Calculated properties

Within DFT-PBEsol, MoNb6Pd (space group Cmmm) (3 GPa) is found to have a volume of 16.6 Å³/atom.

Hf3IrAu2Al3 (space group P-62m) (at 12 GPa) was studied in DFT-PBEsol, where its volume equals 16.4 Å³/atom.

Within DFT-r2SCAN, GePtV (space group P21/m) is found to have a volume of 14.8 Å³/atom.

Within PET-MAD-S 1.6+D3(BJ) (machine-learned potential), BInN2 (space group I-42d) is found to have a volume of 9.5 Å³/atom.